Computed values

We ran HSE12s on the (10-10) surface of Mo3Co3Al2 [R32] (8.0 Å film) and found that its density of states within about 0.2 eV of the Fermi energy is 0.588 states/eV per atom. When IrTa2O6 [P-3m1] is calculated with rMS-RPBEl, the density of states within about 0.2 eV of the Fermi energy is 0.498 states/eV per atom.